Li4RhH4 (I4/m)
functional: PET-OMat-S (machine-learned potential)
unit cell volume: 159.1 Å³
number of atoms in the cell: 18
volume per atom: 8.841 Å³

cubic BN (F-43m)
functional: SCAN
unit cell volume (Z = 4): 46.94 Å³

orthorhombic RhNb$_{2}$O$_{7}$ (Pnma)
functional: r2SCAN+rVV10
conventional cell volume (40 atoms): 458.4 Å³

ReAl12 (Im-3)
functional: DFT-PBEsol
volume of the conventional unit cell (Z = 2): 419.4 Å³

Gd3FeIn (Pm-3m)
functional: DFT-PBEsol
cell volume: 128.6 Å³
number of atoms in the cell: 5
volume per atom: 25.72 Å³

Pb3Si5 (R3m)
functional: DFT-PBEsol
unit-cell volume (hexagonal axes, 24 atoms): 673.3 Å³

orthorhombic Hf$_{2}$GeN$_{4}$ (Pnma)
functional: DFT (r2SCAN)
conventional cell volume: 314.7 Å³
number of formula units Z: 4
volume per atom: 11.24 Å³

monoclinic SrGeOsO$_{6}$ (C2)
functional: DFT (r2SCAN)
unit cell volume (36 atoms): 482.8 Å³

orthorhombic Hg$_{3}$ZnSTe$_{3}$ (Amm2)
functional: hybrid DFT (HSE06)
volume of the unit cell: 500.2 Å³
number of atoms in the cell: 16

rhombohedral Sn$_{4}$TeS$_{7}$ (R3m)
functional: rev-vdW-DF2
unit cell volume (hexagonal axes): 836.5 Å³
number of formula units Z: 3

rhombohedral MgPdF$_{6}$ (R-3)
functional: PBE0
conventional cell volume (hexagonal axes): 303.1 Å³
number of atoms in the cell: 24
volume per atom: 12.63 Å³

monoclinic Sc$_{6}$Bi$_{2}$SbTe$_{3}$ (C2/m)
functional: hybrid DFT (HSE06)
cell volume V (Z = 2): 618.0 Å³

tetragonal MnTiSnO$_{6}$ (P4$_{2}$nm)
functional: r2SCAN+U
volume of the conventional unit cell (Z = 2): 190.8 Å³

rhombohedral NdAlO$_{3}$
functional: DFT (r2SCAN)
unit-cell volume (hexagonal axes): 317.7 Å³
number of formula units Z: 6

Co4Zn3Sn (I4/mmm)
functional: hybrid DFT (HSE06)
unit cell volume (16 atoms): 195.7 Å³

hexagonal ordered Zr$_{0.5}$Ti$_{0.5}$S$_{2}$ (P-6m2)
functional: rev-vdW-DF2
unit cell volume: 124.1 Å³
number of atoms in the cell: 6
volume per atom: 20.69 Å³